First-principles data

Na₃AsS₄ (sodium thioarsenate) (Cmc2₁), ion: Na, by: vacancy, directions: 3; r2SCAN (on a learned potential's structures, which DFT didn't relax again where its forces were small, with any size correction from that potential's own relaxations); activation barrier for sodium vacancy migration in three dimensions 0.05 eV